DFT results

CdCuLiGeS$_4$ (space group I$\bar{4}$) was studied in r2SCAN's harmonic phonons, where its zero-point renormalization of the band gap at fixed lattice parameters (r2SCAN phonons) equals -108 meV and its band gap renormalization at room temperature (fixed lattice, r2SCAN phonons) equals -195 meV.